Computed values

Crystal & Space group & Method & Cell volume V [Å³] & Number of formula units Z \\
\hline
NiMn2O4 (nickel manganite) & Imma & PBE & 290.9 & 4 \\